{"compound": "BaMg2O3", "space_group": "Immm", "system": "(100) surface, 8.9 Å film", "method": "r2SCAN+D3(BJ)", "surface ionization potential [eV]": 4.42}
{"compound": "t-HfO2(101) slab", "system": "O-terminated, with O and 2 Hf beneath, from the bulk band edges", "method": "r2SCAN", "surface ionization potential [eV]": 7.53}
{"compound": "In2Ba3P4(101) slab", "space_group": "C2/c", "system": "In-terminated, with P beneath, from the bulk band edges", "method": "r2SCAN+rVV10", "surface ionization potential [eV]": 3.64}
{"compound": "RbFeP2O7", "space_group": "P21/c", "system": "(001) surface, ending in half a plane of O over half a plane of O and Rb, from the bulk band edges", "method": "r2SCAN+U", "surface ionization potential [eV]": 7.75}
{"compound": "B4C(010) slab", "space_group": "Cm", "method": "r2SCAN", "surface ionization potential [eV]": 5.53}
{"compound": "Al2Ag2TeSe3(20-1) slab", "space_group": "C2", "system": "Se-terminated, with Al beneath, from the bulk band edges", "method": "HSE06", "surface ionization potential [eV]": 6.22}
{"compound": "FeTbO3(2-1-13) slab", "space_group": "R-3", "method": "r2SCAN+U", "remark": "4f levels left out", "surface ionization potential [eV]": 5.05}
{"compound": "AlIn2As3(116) slab", "space_group": "I-4m2", "system": "AlIn2As3-terminated, with AlIn2As3 beneath, from the bulk band edges", "method": "r2SCAN+rVV10", "surface ionization potential [eV]": 5.20}
{"compound": "RbBrF2(11-20) slab", "space_group": "R-3m", "system": "d_slab = 9.1 Å", "method": "N12", "surface ionization potential [eV]": 5.89}
{"compound": "C5H9CdClN2S3(010) slab", "space_group": "P-1", "system": "S-terminated, with C, H, H and H beneath, from the bulk band edges", "method": "HSE06", "surface ionization potential [eV]": 7.33}
{"compound": "Mn2Ba2OSe2F2(101) slab", "space_group": "I4/mmm", "system": "terminated by a half layer of Se, with Mn beneath, from the bulk band edges", "method": "HSE06", "surface ionization potential [eV]": 5.45}
{"compound": "Bi2C3O9(111) slab", "space_group": "I2_13", "system": "terminated by 3 O, with 3 O and BiC3O3 beneath, from the bulk band edges", "method": "r2SCAN", "surface ionization potential [eV]": 7.54}
{"compound": "Si2Te(010) slab", "space_group": "P2/c", "method": "r2SCAN+rVV10", "surface ionization potential [eV]": 4.25}
{"compound": "Pd2GeO6", "system": "neutral O monovacancy (next to 1 Ge and 2 Pd) in a sheet, simulation box of 27 atoms", "method": "HISS", "remark": "doubtful", "ionization potential [eV]": 8.69}
{"compound": "Al4PAs3", "space_group": "P3m1", "system": "(11-20) surface, 9.9 Å film", "method": "r2SCAN+rVV10", "surface ionization potential [eV]": 5.79}
{"compound": "Tl2Te3", "space_group": "C2/c", "system": "(001) surface, ending in Te over Tl, from the bulk band edges", "method": "r2SCAN+rVV10", "surface ionization potential [eV]": 4.53}
{"compound": "ZnPdPt2O6", "space_group": "Cmmm", "system": "(110) surface, ending in half a plane of ZnPt over 2 O, from the bulk band edges", "method": "r2SCAN", "surface ionization potential [eV]": 5.20}
{"compound": "InAg2ScO4(10-10) slab", "space_group": "P-3m1", "system": "d_slab = 5.6 Å", "method": "PBEsol", "surface ionization potential [eV]": 5.49}
{"compound": "AgAlTeSe", "space_group": "Cc", "system": "(110) surface, ending in Te over Al, from the bulk band edges", "method": "HSE06", "surface ionization potential [eV]": 6.01}
{"compound": "Zn4PS2Br(110) slab", "space_group": "Pmn2_1", "method": "r2SCAN", "surface ionization potential [eV]": 5.94}
{"compound": "ZnLa6Ge2S14(10-10) slab", "space_group": "P3", "system": "terminated by a half layer of Zn, with S beneath, from the bulk band edges", "method": "r2SCAN", "surface ionization potential [eV]": 5.42}
{"compound": "Mo6HfCs8O24(11-1) slab", "space_group": "C2/m", "method": "r2SCAN", "surface ionization potential [eV]": 6.05}
{"compound": "Ti2SrBaO6(110) slab", "space_group": "I4mm", "system": "BaSrO2-terminated, with Ti2O4 beneath, from the bulk band edges", "method": "HSE06", "surface ionization potential [eV]": 3.98}
{"compound": "BaH2TeO2F4(100) slab", "space_group": "Pmn2_1", "system": "H-terminated, with OF beneath, from the bulk band edges", "method": "HSE06", "surface ionization potential [eV]": 7.92}